Simulation summary

1. RhPd2Ag [P4/mmm]: r2SCAN meta-GGA net magnetic moment μ 0.5 Bohr magnetons per atom
2. MnPd7 [Fm-3m]: r2SCAN meta-GGA net magnetic moment μ 0.8 Bohr magnetons per atom
3. chalcopyrite CdSnP2: r2SCAN meta-GGA net magnetic moment μ 0.0 Bohr magnetons per atom
4. AgMn2InTe4 [I-42m], (001) plane strained biaxially by +0.75%: DFT-LDA net magnetic moment μ 0.0 Bohr magnetons per atom
5. Ba5Cr5O14 [C2/m]: r2SCAN+U net magnetic moment μ 0.0 Bohr magnetons per atom
6. La3InGe [Fmmm]: r2SCAN meta-GGA net magnetic moment μ 0.1 Bohr magnetons per atom
7. MgIn3Te4 [I-42m]: r2SCAN+rVV10 net magnetic moment μ 0.0 Bohr magnetons per atom
8. Cs3CrF7 [Pbam]: r2SCAN+U net magnetic moment μ 0.2 Bohr magnetons per atom
9. Sm4Ag3Zn [P4/mmm]: r2SCAN meta-GGA (remark: 4f moments left out) net magnetic moment μ 0.0 Bohr magnetons per atom
10. PaCuPO [P4/nmm]: r2SCAN meta-GGA net magnetic moment μ 0.2 Bohr magnetons per atom
11. Ti3Zn2O [P4132]: r2SCAN meta-GGA net magnetic moment μ 0.3 Bohr magnetons per atom
12. Rb2LiScF6 [Fm-3m]: r2SCAN meta-GGA net magnetic moment μ 0.0 Bohr magnetons per atom